We ran PET-OMat-S (machine-learned potential) on Ge2 Pb1 Si1 (Amm2, no. 38) (uniaxial strain ε = +0.8% along [100]) and found that its volume is 27 A^3/atom. When As4 Ga3 In2 N1 (R3m, no. 160) (+1% (0001) biaxial strain) is calculated with PBEsol, the wavenumber of the lowest-lying optical phonon at the Brillouin zone centre (negative if imaginary) is 34.84 cm⁻¹. When cerium cadmium protactinium oxide (CeCdPa₂O₈) (I4̄m2, no. 119) is calculated with r2SCAN, the effective mass of electrons in the (001) plane is 18 m_0 and the c-axis electron effective mass is 24 m_0. When Sr8In2Si (Immm) is calculated with r2SCAN, the plasma energy ħω_p is 1.32 eV, the v_F,rms is 3.16 ×10⁵ m/s, the product of resistivity and mean free path is 98.4 ×10⁻¹⁶ Ω m², the minimum plasma frequency is 1.18 eV, the highest plasma frequency ω_p in any direction is 1.56 eV and the ρλ product along the best axis is 74.6 ×10⁻¹⁶ Ω m². We ran r2SCAN on the (112̄0) B2 F1 O4 Sb1 surface (P3₂, no. 145) (F (out of OF) termination above B (out of SbB₂), O, Sb, half a layer of O and O and, on the other side, F termination above half a layer of O, B, BO, Sb, OF, SbB (out of SbB₂), O, O, O (out of OF) and 2 O) and found that its average surface energy is 0.36 J m⁻², its energy separation of unfilled surface states below the conduction-band bottom is 0.82 eV and its average tensile surface stress (τ_11 + τ_22)/2 is -0.2 N/m. We ran r²SCAN+rVV10 on Br1 In2 S1 (C2/m, no. 12) and found that its computed E_g (1L) is 2.49 eV and its computed minimum direct band gap of the monolayer is 2.57 eV. When magnesium tantalum oxide (MgTa₂O₆) (P321, no. 150) (temp. 300 K) is calculated with r2SCAN, the wavenumber below which vibrational modes carry 50% of the heat current is 55 cm⁻¹ and the wavenumber below which vibrational modes carry 90% of the heat current is 145 cm⁻¹. We ran HSE06 on ytterbium yttrium selenide (YbYSe₃) (Cmcm, no. 63) and found that its computed bandgap energy is 1.0 eV. We ran r2SCAN on the Sc-Ti-Nb compound ScTiNb (P4/nmm, no. 129) and found that its average QTAIM charge of Sc is 0.92 e, its average QTAIM charge of Ti is -0.36 e and its average QTAIM charge of Nb is -0.56 e. When Mg5NiO6 (C2/m) (at 600 K) is calculated with r²SCAN+U, the phonon thermal conductivity in the a direction inside one 100 nm grain is 8.6 W m-1 K-1, the b-axis lattice thermal conductivity of a single 100 nm grain is 7.9 W m-1 K-1 and the lattice thermal conductivity along the c axis within a single 100 nm grain is 8.4 W m-1 K-1. We ran r2SCAN on calcium palladium phosphide (CaPd₄P₂) (Cmmm, no. 65) and found that its ε″ (interband, 0.5 eV) is 69, its ε″ (interband, 0.75 eV) is 66, its ε″ (interband, 1 eV) is 41, its ε″ (interband, 1.25 eV) is 29, its ε″ (interband, 1.5 eV) is 21 and its ε″ (interband, 2 eV) is 15. We ran r²SCAN with HSE06 band edges on a manganese substitutional on zinc in strontium zinc nitride (Sr₂ZnN₂) (I4/mmm, no. 139) (defect formation energy minimized over growth conditions) and found that its defect formation energy of the -1 charge state for E_F at the valence band edge is 2.17 eV. When cubic BaFeO3 (Pm-3m) is calculated with r²SCAN+U, the average QTAIM atomic volume of Ba is 19.8 Å3, the average QTAIM atomic volume of Fe is 7.1 Å3 and the average QTAIM atomic volume of O is 11.7 Å3. When Ca2 Fe3 Mn5 O24 Sr6 (P2, no. 3) is calculated with HSE06, the computed bandgap E_g for a single spin orientation is 2.08 eV. We ran r2SCAN on the Ga 2p core level of V₂GaC MAX phase (reference: gallium, in space group 64) and found that its E_B referred to the Fermi level is 1116.16 eV, its core-level shift (CLS) is -0.24 eV, its initial-state contribution to the core-level shift is -0.30 eV and its screening correction to the initial-state core-level shift is 0.06 eV. We ran r2SCAN on Sr2Ni3PdSb4 (P-4m2) and found that its density of states at the Fermi energy is 0.56 per eV per atom.